Calculations on Ba6PtSb2N in P21/c with r²SCAN+rVV10 yield an unsigned quadrupole coupling constant (QCC) of N of 0.368 MHz and a highest N NQR frequency of 0.327 MHz.
Calculations on Cu2CdGeSe3Te in Cm (uniaxially strained by +0.5% along [010]) with vdW-DF3-opt2 yield an average volume per atom of 24.6 Å3/atom.
With DFT (LDA), we obtain for tin-site antimony (Sb_Sn) (site 1 of 2) in MgPbSn2Te4 in P2/m (1 in every 8 substituted) a calculated HOMO-LUMO gap of 0.000 eV.
Calculations on MgCdO2(10-14) surface in R-3m (O termination above MgCd, from the bulk band edges) with DFT-HSE06 yield a VBM depth below vacuum of 5.73 eV.
With DFT-r2SCAN, we obtain for YPt3B in P2_1/m a mean Bader effective charge Q_B of Y of 1.85 e, a mean Bader effective charge Q_B of Pt of -0.75 e and a mean Bader effective charge Q_B of B of 0.40 e.
Calculations on VCl3·6H2O in P2_1/c with r²SCAN+U+rVV10 yield an elastic constant C46 of 1.7 GPa.
With the study of doping limits (r²SCAN+rVV10, against HSE06's band edges), we obtain for CuIn2AsS2 in I-4m2 an E_CBM − E_pin for n-type doping of -0.54 eV and an E_F − E_V at the p-type doping limit of 0.28 eV.
With DFT-r2SCAN, we obtain for La4GeSi3 in Cm a bulk modulus B of 64.7 GPa.
Calculations on InGaS3 in C2/m with r²SCAN+rVV10 yield a minimum Ga–S interatomic distance of 2.22 Å and a minimum In–S interatomic distance of 2.50 Å.
Calculations on IrAl5 in Pmmm (+1.6% biaxial strain parallel to (010)) with DFT-PBEsol yield a frequency of the lowest Γ-point optical mode (negative values denote imaginary frequencies) of 110.1 cm^-1.
Calculations on oxygen-site fluorine (F_O) in B1 magnesium monoxide with DFT-HSE06 (remark: at or just beyond a band edge in HSE06) yield a (−/+) transition level above the valence band of 6.85 eV and a (−/+) transition level below the conduction band of -0.31 eV.
With DFT-r2SCAN, we obtain for KErO2 in R-3m a c_V(298 K) of 0.359 J/(g K).